r2SCAN gives Cr3Rh13 [Amm2, orthorhombic] a Cr 3d partial density of states at the Fermi level per eV per Cr atom of 0.67 and a Rh 4d partial density of states at the Fermi level per eV per Rh atom of 0.93.
r2SCAN gives Ca3NiAl3Ge2 [P-62m, hexagonal] a ħω_p of 3.28 eV, a vF,rms of 5.00 ×10⁵ m/s, a product of electrical resistivity ρ and carrier mean free path λ of 25.4 ×10⁻¹⁶ Ω m², a lowest plasma frequency ωp of 2.80 eV, a maximum Drude plasma frequency of 3.50 eV and a ρ0λ along the best axis of 23.6 ×10⁻¹⁶ Ω m².
r2SCAN+rVV10 shifted to the HSE06 gap gives Cs2CaPaSe4 [P2/m] a static index of refraction (electronic only) of 2.14, an electronic dielectric constant of 4.56, an index of refraction at 589 nm of 2.24, a birefringence in the long-wavelength limit of 0.079, a refractive-index anisotropy at 589 nm of 0.112 and a direct absorption edge (α = 1 μm⁻¹) of 2.40 eV.
r2SCAN predicts that Mg2Zr2Pd3 [R3m] has a minimum Zr–Pd interatomic distance of 2.75 angstrom and a minimum Mg–Pd interatomic distance of 2.76 angstrom.
r2SCAN+SOC gives mobile electrons in K2SrCdSb2 [Pmc21, orthorhombic] (remark: The undoped crystal's own electrons and holes change the coefficient by 10 μV/K or more up to 10¹⁸ per cm³ at 900 K, and the second set's often at heavier doping and lower temperature too. Those values hang on the gap, and on giving electrons and holes the same relaxation time. r2SCAN usually makes a gap too narrow. HSE06 gives these bands a gap of 0.73 eV) a thermopower S with 1e+18 carriers/cm³ at 300 K of -252 μV K⁻¹, a thermopower S with 1e+19 carriers/cm³ at 300 K of -98 μV K⁻¹ and a thermopower S with 1e+20 carriers/cm³ at 300 K of -35 μV K⁻¹.
r2SCAN predicts that anti-CdI2-type silver subfluoride has a ρ of 8.76 g/cc, a formation energy with respect to competing phases of -35 meV/atom, an E_coh of 3.04 eV per atom and a Fermi-level density of states of 0.11 per eV per atom. Measurements on Ag2F (P-3m1) find a density of 8.57 g/cm³.
r2SCAN+U predicts that Sr3Mn2O7 [I4/mmm, tetragonal] (at T = 600 K) has a phonon thermal conductivity (κph) of 4.2 W/mK, an isotopically pure lattice thermal conductivity of 4.2 W/mK, a lattice thermal conductivity of a polycrystal with 100 nm grains of 3.5 W/mK, a lattice heat diffusivity of 1.3 mm²/s, an isochoric heat capacity Cv of 3.23 MJ/(m³ K) and an anharmonic linewidth/frequency (heat-capacity-weighted, %) of 4.8.
r2SCAN predicts that NbPd2 [Immm, orthorhombic] has a phonon energy ħω below which 50% of the resistivity ρ(77 K) arises of 16 meV.